Q: What does r2SCAN give for PbZrO3 (R-3) (+0.5% uniaxial strain along [0001])?
A: The electron effective mass is 0.99 m_e.

Q: What does r2SCAN+rVV10 give for trigonal LiTl₂RhBr₆ (P3̄m1)?
A: The electron effective mass is 1.10 m_e.

Q: What does r2SCAN+rVV10 give for triclinic C₈H₈Cu₃I₃N₆S (P1̄)?
A: The electron effective mass is 4.20 m_e.

Task: estimate the r2SCAN result for monoclinic PbZrTi₂O₇ (P2₁/m).
Answer: electron effective mass 4.51 m_e

Task: estimate the r2SCAN+rVV10 result for monoclinic Sr₆As₂PN (P2₁/c).
Answer: electron effective mass 0.22 m_e

Task: estimate the rSCAN result for rhombohedral CdGaAsSe (R3m).
Answer: electron effective mass 0.04 m_e

Q: What does GLLB-SC give for alpha-quartz SiO₂ (P3₂21) (+3% shear strain between [0001] and [11-20]) (remark: doubtful: the differences between the cells may be largely numerical noise or rounding)?
A: The electron effective mass is 0.55 m_e.
As measured, SiO2 (amorphous) has an electron mass of 0.5 m_e (film, tunnelling effective mass, thermally grown thin oxide, Fowler-Nordheim tunnelling).

Task: estimate the PBEsol result for tetragonal Ba₂MgF₆ (I4/mmm).
Answer: electron effective mass 0.66 m_e

Task: estimate the r2SCAN result for trigonal Ba₆PtTi₅O₁₈ (P3m1).
Answer: electron effective mass 4.70 m_e

Q: What does PBEsol give for tetragonal ordered HfSi₀.₅Ge₀.₅O₄ (I4̄m2)?
A: The electron effective mass is 0.55 m_e.

Task: estimate the PBEsol result for trigonal SrMgNI (P3̄m1).
Answer: electron effective mass 0.20 m_e

Q: What does r2SCAN+rVV10 give for triclinic C₁₈H₁₄N₄O₂S (P1̄)?
A: The electron effective mass is 12.00 m_e.